Calculated properties

rhombohedral Sr2Ni5Zn12 (R-3m, no. 166) by r²SCAN -> modulus of rigidity 43 GPa, Young's modulus 110 GPa
rhombohedral Y2Fe3Co (R-3m, no. 166) by r2SCAN+SOC -> orbital contribution to the Co magnetic moment with spins oriented along the c axis 0.069 μ_B, orbital contribution to the Y magnetic moment with spins oriented along the a axis -0.006 μ_B, orbital contribution to the Co magnetic moment with spins oriented along the a axis 0.067 μ_B
orthorhombic BaIn2Se4 (Fddd, no. 70), (011) surface, Se-terminated, with 3 Se beneath, from the bulk band edges by r2SCAN+rVV10 -> CBM depth below vacuum 3.92 eV
rhombohedral Sb3AsTe3 (R-3m, no. 166) by r2SCAN+rVV10 -> 450 nm reflectance 75 %, 550 nm reflectance 72 %, 633 nm reflectance 71 %, 650 nm reflectance 70 %
RuFe2ZnC (P4/mmm) by PBEsol+DMFT -> computed VBM–CBM gap 0.00 eV
Cr(BF4)2 (C2/m) by r2SCAN+U+rVV10 -> energy above hull (E_hull) 38 meV per atom, ρ 3.00 g/cm3
AgCuSO4 (I-4) by r²SCAN -> formation enthalpy -0.94 eV/atom
tetragonal Sr2ScSbO6 (I4/m, no. 87) by LC-ωPBE -> computed max. energy gap near E_F 11.33 eV, computed energy separation between the highest filled and lowest empty states 11.33 eV